At the DFT-r2SCAN level, SmAu2Ge2 [P4/nmm] shows a cell volume V (Z = 2) of 203.2 Å³.